formula; symmetry; functional; unit cell volume [Å³]; number of atoms in the cell
FeB-type YPt; Pnma; vdW-DF3-opt2; 174.2; 8